formula; symmetry; functional; P-wave modulus M as provided to AMSET [GPa]
potassium gold iodide K5AuI4; I4/mmm; strained cells' stresses (r2SCAN+rVV10); 23